compound; symmetry; theory; result
Hf7Ba2O16; R-3; r2SCAN meta-GGA; "mean phonon frequency ⟨ω⟩ for Ba atoms 128 cm⁻¹; mean phonon frequency ⟨ω⟩ for Hf atoms 159 cm⁻¹; mean phonon frequency ⟨ω⟩ for O atoms 440 cm⁻¹"
LaKSiSe4; P21; r2SCAN+rVV10; "mean phonon frequency ⟨ω⟩ for K atoms 95 cm⁻¹; mean phonon frequency ⟨ω⟩ for La atoms 103 cm⁻¹; mean phonon frequency ⟨ω⟩ for Si atoms 374 cm⁻¹; mean phonon frequency ⟨ω⟩ for Se atoms 133 cm⁻¹"
AgLaSrS3; Pnma; r2SCAN+rVV10; "mean phonon frequency ⟨ω⟩ for Ag atoms 93 cm⁻¹; mean phonon frequency ⟨ω⟩ for Sr atoms 102 cm⁻¹; mean phonon frequency ⟨ω⟩ for La atoms 112 cm⁻¹; mean phonon frequency ⟨ω⟩ for S atoms 215 cm⁻¹"
Ni4Zr3Sb2As2; I-42m; r2SCAN meta-GGA; "mean phonon frequency ⟨ω⟩ for Zr atoms 186 cm⁻¹; mean phonon frequency ⟨ω⟩ for Ni atoms 191 cm⁻¹; mean phonon frequency ⟨ω⟩ for Sb atoms 154 cm⁻¹; mean phonon frequency ⟨ω⟩ for As atoms 164 cm⁻¹"